At the r2SCAN level, ZnPdTeO₆ (space group P3̄1c) shows a K/μ of 2.34, a longitudinal speed of sound of 5.96 km/s, a shear-wave speed cs of 3.11 km/s, an average sound velocity of 3.48 km/s, a Debye temperature TD of 463 K and a glass limit of κ_lat of 1.4 W/(m·K). At the r2SCAN level, LaRhPdIn (space group P6̄m2) (remark: metallic, and in good metals electrons carry most of the heat) shows a K/μ of 3.00, a longitudinal speed of sound of 3.71 km/s, a shear-wave speed cs of 1.78 km/s, an average sound velocity of 2.00 km/s, a Debye temperature TD of 214 K and a glass limit of κ_lat of 0.52 W/(m·K).